Calculated properties

* vertical ZrNCl/GeS heterostructure of monolayers: HSE06 with r2SCAN's spin-orbit shift computed band gap of GeS 2.38 eV, computed band gap of ZrNCl 2.88 eV
* ScTi2Ru in Immm: DFT (r2SCAN) bulk elastic modulus 126 GPa
* β-cadmium oxalate, electron carriers: HSE06 + spin-orbit coupling absolute Seebeck coefficient S(T = 300 K) at doping level N = 1e+18 cm⁻³ -740 μV/K, absolute Seebeck coefficient S(T = 300 K) at doping level N = 1e+19 cm⁻³ -541 μV/K, absolute Seebeck coefficient S(T = 300 K) at doping level N = 1e+20 cm⁻³ -344 μV/K, absolute Seebeck coefficient S(T = 300 K) at doping level N = 1e+21 cm⁻³ -158 μV/K
* Sr2CaPd7B2 in R-3m: DFT (r2SCAN) (remark: metallic, and in good metals electrons carry most of the heat) B/G ratio 2.31, longitudinal sound velocity vL 4.53 km s⁻¹, transverse sound velocity 2.38 km s⁻¹, average acoustic velocity 2.66 km s⁻¹, Debye temperature TD 306 K, amorphous limit of the lattice thermal conductivity 0.77 W/mK